First-principles data

- rhombohedral BiSb2As [#160]: r²SCAN+D4 magnetic moment 0.00 μB per formula unit
- tetragonal Ag2MnCl4 [#82]: GGA-PBEsol (remark: another spin order may be lower) magnetic moment per formula unit 5.00 μB
- orthorhombic ZnBe2Te3 [#44]: r²SCAN+rVV10 magnetic moment 0.00 μB/formula unit
- monoclinic SrCr2SiO6 [#9]: r²SCAN (remark: another spin order may be lower) net moment 6.0 μB/formula unit
- MnS2 [Fd-3m]: r²SCAN net moment 3.0 μB per formula unit
- monoclinic MgSbSe2Br [#12]: rev-vdW-DF2 magnetic moment per formula unit 0.00 μB
- Rb2CuPu3O12 [P-1]: r²SCAN+U total magnetic moment 3.00 μB per formula unit
- VNbO4 [Cmmm]: LDA (remark: other calculations of this phase find no net moment) total spin moment per formula unit 1.76 μB
- monoclinic Ag2Al2SeS3 [#5]: HSE magnetic moment 0.00 μB per formula unit
- cubic SrMn3Cr4O12 [#204]: PBE+U magnetic moment 23.0 μB/formula unit
- orthorhombic TlBa2FeO5 [#46]: r²SCAN+U magnetic moment 0.00 μB/formula unit
- orthorhombic Ba2SrAsN [#40]: HSE net moment per formula unit 0.00 μB